Computed values

At the r2SCAN+rVV10 level, NbO2Cl (P21/m) shows a cell volume (8 atoms) of 145.8 Å³.
At the DFT-LDA level, tetragonal chromium tantalum niobium carbide CrTaNbC3 (I4mm, No. 107) shows a cell volume of 121.0 Å³, a number of atoms in the cell of 12 and a volume per atom of 10.09 Å³.
At the DFT (PBEsol) level, Pb3Ge2Sn (I-4m2) shows a cell volume of 402.7 Å³ and a number of atoms in the cell of 12.
According to rVV10, trigonal In2Ge2O5 (P-3m1, No. 164) has a cell volume (9 atoms) of 125.6 Å³ and a volume per atom of 13.96 Å³.
At the rVV10 level, NbMnTe4 (P2/m) shows a cell volume (Z = 1) of 167.7 Å³ and a volume per atom of 27.95 Å³.
According to DFT (PBEsol), monoclinic strontium tungsten oxide Sr2WO5 (C2/m, No. 12) has a cell volume of 548.9 Å³, a number of atoms in the cell of 32 and a volume per atom of 17.15 Å³.
At the r2SCAN meta-GGA level, orthorhombic MnAl2 intermetallic (Cmmm, No. 65) shows a cell volume of 171.8 Å³, a number of atoms in the cell of 12 and a volume per atom of 14.32 Å³.
According to rev-vdW-DF2, monoclinic Nb3Ru3SnGeSi2 (Pm, No. 6) has a cell volume (Z = 1) of 172.0 Å³.
According to r2SCAN+rVV10, orthorhombic Fr2LiAlBi2 intermetallic (Ibam, No. 72) has a cell volume of 892.3 Å³ and a number of atoms in the cell of 24.
According to r2SCAN meta-GGA, Ag2CuPdF6 (P21/c) has a cell volume (Z = 2) of 263.8 Å³.
At the r2SCAN+SOC level, tetragonal zirconium scandium arsenide ZrSc7As4 (I-42m, No. 121) shows a cell volume of 477.7 Å³ and a number of formula units Z of 2.
According to r2SCAN meta-GGA, tetragonal sodium thorium osmium silicide Na2ThOs4Si4 (I4/mmm, No. 139) has a cell volume (22 atoms) of 407.0 Å³.